Computed values

Within r2SCAN meta-GGA, spinel BeP<sub>2</sub>N<sub>4</sub> is found to have a conventional cell volume (Z = 8) of 423.4 Å³. Within HSE06 hybrid DFT, La<sub>2</sub>HfZrGe<sub>2</sub> (Immm, #71) is found to have a conventional cell volume (12 atoms) of 305.4 Å³. Within r2SCAN+rVV10, CdMg6S7 (R3m) is found to have a conventional cell volume (hexagonal axes, Z = 3) of 960.5 Å³ and a volume per atom of 22.87 Å³. PtCd<sub>3</sub>Se<sub>3</sub>Te (P4/mmm, #123) was studied in PET-MAD-S 1.6 (machine-learned potential), where its conventional cell volume equals 182.3 Å³ and its number of atoms in the cell equals 8. Co (R-3m, #166) was studied in PET-OMat-S (machine-learned potential), where its conventional cell volume (hexagonal axes, 9 atoms) equals 97.45 Å³. AcAs (Fm-3m, #225) was studied in r2SCAN+rVV10, where its conventional cell volume equals 264.2 Å³ and its number of formula units Z equals 4. Within PET-OMat-S+D3(BJ) (machine-learned potential), TiO<sub>2</sub> (P3<sub>2</sub>21, #154) is found to have a conventional cell volume of 155.2 Å³, a number of formula units Z of 3 and a volume per atom of 17.25 Å³. NaLiRu2O6 (C2) was studied in N12, where its conventional cell volume equals 222.0 Å³, its number of formula units Z equals 2 and its volume per atom equals 11.10 Å³. Mg<sub>4</sub>Mn<sub>2</sub>As<sub>2</sub>Te<sub>3</sub> (R-3m, #166) was studied in r2SCAN+rVV10, where its conventional cell volume (hexagonal axes) equals 756.0 Å³ and its number of formula units Z equals 3. Ag<sub>2</sub>B<sub>2</sub>TeS<sub>3</sub> (C2, #5) was studied in r2SCAN meta-GGA, where its conventional cell volume equals 284.2 Å³, its number of atoms in the cell equals 16 and its volume per atom equals 17.76 Å³. Within PW91, ZrTiLi<sub>2</sub> (Imma, #74) is found to have a conventional cell volume of 320.6 Å³, a number of formula units Z of 4 and a volume per atom of 20.04 Å³. Within PET-MAD-S 1.6 (machine-learned potential), InGaAl₂Sb₄ (P3m1, No. 156) is found to have a conventional cell volume of 245.5 Å³ and a number of formula units Z of 1. Within r2SCAN meta-GGA, Cs<sub>2</sub>PdH<sub>4</sub> (P4<sub>2</sub>/mnm, #136) is found to have a conventional cell volume of 342.8 Å³ and a number of formula units Z of 2. Within HSEsol, Sn<sub>5</sub>Ge<sub>4</sub>C<sub>3</sub> (Cm, #8) is found to have a conventional cell volume of 482.0 Å³, a number of atoms in the cell of 24 and a volume per atom of 20.09 Å³. Within r2SCAN meta-GGA, Pt<sub>5</sub>Ni<sub>3</sub>Ge<sub>2</sub>Si<sub>6</sub> (Pm, #6) is found to have a conventional cell volume (Z = 1) of 227.9 Å³. Within HSE06 hybrid DFT, ScInZr<sub>2</sub>B<sub>4</sub> (Cmmm, #65) is found to have a conventional cell volume of 234.5 Å³ and a number of atoms in the cell of 16.